Calculated properties

Task: estimate the HSE06 hybrid DFT result for Pt substituting for Ru in LaYRu4 (F-43m) (1 in 16).
Answer: density of states within about 0.4 eV of the Fermi level 0.673 states/eV per atom

Q: What does r2SCAN+rVV10 with HSE06 band edges give for the Ca3WO6(001)/AlGaN2(010) [wurtzite (10-10)] heterojunction?
A: The valence offset (film less substrate) is -1.52 eV and the conduction offset (film less substrate) is -1.29 eV.

Task: estimate the r2SCAN meta-GGA result for La2CuZnO6 (R-3).
Answer: interband ε2 (3 eV) 2.2 and interband ε2 (5 eV) 0.80

Task: estimate the PET-OMat-S (machine-learned potential) result for CaRhCoP2 (I-4m2).
Answer: volume 15.1 Å³/atom

Task: estimate the r2SCAN+rVV10 with HSE06 band edges result for Ge_Se in Tl2GeSe3 (P-1) (2i site at (0.48, 0.6, 0.74), under the growth conditions most favorable for the defect) (remark: further charges may be stable).
Answer: formation energy with Fermi level at valence band top (charge -2) 4.22 eV

Q: What does r2SCAN meta-GGA give for Y3Ru2Zn9 (Immm)?
A: The computed band gap is 0.00 eV.

Q: What does r2SCAN+rVV10 give for a TiN(100)/NbBO4(110) stack (remark: this method failed a lab check: work of separation)?
A: The work of separation is 0.987 J/m².

Task: estimate the DFT-LDA result for SnHg3S4 (P-43m) (+2% biaxial strain in the (001) plane) (remark: doubtful: the gap is so narrow that the bands may be inverted).
Answer: hole mass (harmonic mean over directions) 1.108 m_e

Task: estimate the r2SCAN+U result for AgBiFe2O6(O2) (P1).
Answer: hole mass (at 17° from [01−1]) 2.6 m_e, hole mass (at 8° from [111]) 3.2 m_e and hole mass (at 22° from the normal to the bc plane) 6.9 m_e

Task: estimate the rSCAN result for GaAlSTeSe (P1) (-1% (100) biaxial strain).
Answer: computed smallest direct gap 2.334 eV

Q: What does r2SCAN+rVV10 give for Na3PaPu3Se8 (R-3m)?
A: The field gradient Vzz (Na) is -0.074 ×10²¹ V/m², the field gradient's asymmetry (Na) is 0.46, the quadrupole coupling size (Na) is 0.187 MHz and the highest NQR line (Na) is 0.097 MHz.

Q: What does r2SCAN+rVV10 give for C14H11ClN2OS (P-1)?
A: The mean electron mass is 4.90 m_e.

Task: estimate the HSE06+SOC result for Rb2Au3Tl (Pmma).
Answer: undoped conductivity over relaxation time (300 K) 55 ×10¹⁸ per Ω m s, undoped conductivity over relaxation time (600 K) 56 ×10¹⁸ per Ω m s and undoped conductivity over relaxation time (900 K) 59 ×10¹⁸ per Ω m s

Task: estimate the r2SCAN meta-GGA result for La2PdPt3Al4 (P-4m2).
Answer: interband ε2 (0.5 eV) 77, interband ε2 (0.75 eV) 56, interband ε2 (1 eV) 40, interband ε2 (1.25 eV) 21, interband ε2 (1.5 eV) 17 and interband ε2 (2 eV) 11

Q: What does r2SCAN+U give for scheelite-type CaMoO4 (I41/a)?
A: The bulk modulus is 85 GPa.
Experiment gives it a bulk modulus of 80.5 GPa (single crystal, 298 K, Reuss value from single-crystal elastic constants).

Task: estimate the r2SCAN meta-GGA result for Ba4Pt3Ag (Pmm2).
Answer: colour CIELAB (L*) 70, colour CIELAB (a*) -1, colour CIELAB (b*) -1 and colour CIELAB (C*) 2

Q: What does r2SCAN+rVV10 give for C14H9BrN4O (C2/m)?
A: The distance to the next valence band is 0.00 eV.

Task: estimate the HSE06+SOC result for a GaAs0.5625P0.1875Sb0.25/Ge heterostructure (substrate: Ge(110)).
Answer: hole barrier from the first layer into the second -0.284 eV, computed first layer's gap 1.12 eV and computed second layer's gap 0.716 eV

Q: What does HSE06 hybrid DFT give for CsPbInBr5Cl (P1) (remark: doubtful: it includes the strain energy of another functional's geometry)?
A: The energy of mixing from CsPbInCl6 and CsPbInBr6 in the P312 structure is 0.134 meV/atom.

Task: estimate the MACE-MPA-0 (machine-learned potential) result for KTlCu4Nb2S8 (Pm) (+2% biaxial strain in the (100) plane).
Answer: energy relative to the unstrained cell 2.385 meV/atom and mean in-plane stress, positive in tension 0.703 GPa

Task: estimate the r2SCAN meta-GGA result for TaNbSb (P4/nmm).
Answer: shear modulus 52 GPa and Young's modulus 128 GPa

Task: estimate the PBEsol+DMFT at 600 K with a fixed double counting result for CuCrRhSe4 (Imma).
Answer: magnetic ions' share of the states at the poorer edge of the gap by DMFT, taken as 0 if there is no gap or a wide band sets it 0.00 %

Task: estimate the r2SCAN meta-GGA result for a (110)-oriented La6In2CO surface (Fm-3m) (terminated by half a layer of La, with La2In2CO beneath).
Answer: work function 2.71 eV

Task: estimate the mTASK result for Sb3AlAs4 (P3m1) (same cell size and shape as In3AlAs4).
Answer: computed band gap 0.00 eV

Q: What does r2SCAN meta-GGA give for InGa3AsBi3 (R3m)?
A: The lowest optical phonon at the zone centre (negative if imaginary) is 23.78 cm⁻¹.

Task: estimate the r2SCAN meta-GGA result for Ta3W13 (Pm-3m).
Answer: shear modulus 141 GPa and Young's modulus 365 GPa

Q: What does r2SCAN+SOC give for C10H14B2Cl4N2O4Pt (P-1)?
A: The r2SCAN gap with the coupling is 2.14 eV.

Q: What does HSE06 hybrid DFT give for Fe7Si4O16 (P21/c)?
A: The sizes of the largest moments within atomic spheres (Fe) is 4.03 μB and the sizes of the largest moments within atomic spheres (O) is 0.11 μB.

Q: What does HSE06+SOC give for n-type carriers in cubic antiperovskite Ca3BiN?
A: The highest power factor over relaxation time (300 K) is 4.8 ×10¹⁰ W/(m K² s), the highest power factor over relaxation time (600 K) is 15 ×10¹⁰ W/(m K² s) and the highest power factor over relaxation time (900 K) is 28 ×10¹⁰ W/(m K² s).

Task: estimate the MACE-MPA-0 (machine-learned potential) result for LaTiAs2 (R-3m).
Answer: lowest optical phonon at the zone centre (negative if imaginary) 115.8 cm⁻¹

Task: estimate the r2SCAN+rVV10 result for a Sr2B2O5(101)/Si2N2O(110) stack.
Answer: work of separation 2.03 J/m², shortest distance across 1.68 Å and interface dipole -4.34 eV

Task: estimate the DFT (PBEsol) result for ScPtCo2 (P4/mmm) (spins parallel).
Answer: lattice constant a 3.766 Å, lattice constant c 3.797 Å, density 11.04 g/cm³ and mean distance to the nearest neighbour 2.663 Å